| crystal | space group | method | result |
|---|---|---|---|
| CmIrH$_{6}$ | R-3m | r2SCAN meta-GGA | average Bader volume of Cm 18.5 Å³; average atomic basin volume of iridium from Bader analysis 18.3 Å³; average atomic basin volume of hydrogen from Bader analysis 5.5 Å³ |
| La2Pd3Ge5 | Ibam | r2SCAN meta-GGA | average atomic basin volume of lanthanum from Bader analysis 21.8 Å³; average atomic basin volume of palladium from Bader analysis 19.8 Å³; average atomic basin volume of germanium from Bader analysis 18.5 Å³ |
| C$_{8}$H$_{12}$BGaIN$_{4}$S$_{2}$ | C2/m | r2SCAN+rVV10 | average atomic basin volume of gallium from Bader analysis 16.4 Å³; average atomic basin volume of boron from Bader analysis 2.5 Å³; average atomic basin volume of carbon from Bader analysis 9.3 Å³; average atomic basin volume of nitrogen from Bader analysis 11.4 Å³; average atomic basin volume of hydrogen from Bader analysis 7.2 Å³; average atomic basin volume of sulfur from Bader analysis 28.6 Å³ |
| CuSrKBr$_{4}$ | P2$_{1}$/m | r2SCAN+rVV10 | average atomic basin volume of potassium from Bader analysis 22.0 Å³; average atomic basin volume of strontium from Bader analysis 19.4 Å³; average atomic basin volume of copper from Bader analysis 14.9 Å³; average atomic basin volume of bromine from Bader analysis 37.8 Å³ |
| MgNiPt2 | P4/mmm | r2SCAN meta-GGA | average atomic basin volume of magnesium from Bader analysis 4.7 Å³; average atomic basin volume of nickel from Bader analysis 10.6 Å³; average atomic basin volume of platinum from Bader analysis 20.4 Å³ |
| BiAu$_{4}$Sb | F-43m | r2SCAN meta-GGA | average atomic basin volume of gold from Bader analysis 19.8 Å³; average atomic basin volume of bismuth from Bader analysis 23.7 Å³; average atomic basin volume of antimony from Bader analysis 24.3 Å³ |
| AcKCs$_{2}$Cl$_{6}$ | P2$_{1}$/c | r2SCAN+rVV10 | average atomic basin volume of cesium from Bader analysis 40.1 Å³; average atomic basin volume of potassium from Bader analysis 20.7 Å³; average atomic basin volume of actinium from Bader analysis 24.2 Å³; average atomic basin volume of chlorine from Bader analysis 38.9 Å³ |
| ZnPt$_{6}$Ba$_{2}$Si | R-3m | r2SCAN meta-GGA | average atomic basin volume of barium from Bader analysis 25.7 Å³; average atomic basin volume of platinum from Bader analysis 23.3 Å³; average atomic basin volume of zinc from Bader analysis 13.7 Å³; average atomic basin volume of silicon from Bader analysis 9.2 Å³ |
| Au$_{4}$AgCu$_{3}$ | Pmma | r2SCAN meta-GGA | average atomic basin volume of copper from Bader analysis 11.5 Å³; average atomic basin volume of silver from Bader analysis 14.6 Å³; average atomic basin volume of gold from Bader analysis 18.4 Å³ |
| Sc$_{5}$CSe$_{2}$ | Pbam | r2SCAN meta-GGA | average atomic basin volume of scandium from Bader analysis 14.4 Å³; average atomic basin volume of carbon from Bader analysis 19.5 Å³; average atomic basin volume of selenium from Bader analysis 28.7 Å³ |
| ZnPtRuMn | F-43m | r2SCAN meta-GGA | average atomic basin volume of manganese from Bader analysis 9.8 Å³; average atomic basin volume of ruthenium from Bader analysis 16.2 Å³; average atomic basin volume of platinum from Bader analysis 18.9 Å³; average atomic basin volume of zinc from Bader analysis 10.3 Å³ |
| C14H12O5 | P-1 | r2SCAN+rVV10 | average atomic basin volume of carbon from Bader analysis 8.7 Å³; average atomic basin volume of hydrogen from Bader analysis 6.4 Å³; average atomic basin volume of oxygen from Bader analysis 16.0 Å³ |